Computed values

r²SCAN+rVV10 run on AgZn2GaSe4 (I-42m, No. 121) finished: shear modulus = 23 GPa, elastic modulus = 62 GPa
r²SCAN + SOC run on Y3AlC (Pm-3m) (remark: The undoped crystal's own electrons and holes change the coefficient by 10 μV/K or more up to 10²⁰ per cm³ at 300 K, up to 10²¹ at 600 K and up to 10²¹ at 900 K, and the second set's often at heavier doping and lower temperature too. Those values, of which some even have their sign reversed, hang on the overlap, and on giving electrons and holes the same relaxation time. r2SCAN can close a real gap. HSE06 gives these bands no gap) finished: undoped conductivity σ divided by scattering time τ at 300 K = 12 ×10¹⁸ per Ω m s, undoped conductivity σ divided by scattering time τ at 600 K = 16 ×10¹⁸ per Ω m s, undoped conductivity σ divided by scattering time τ at 900 K = 22 ×10¹⁸ per Ω m s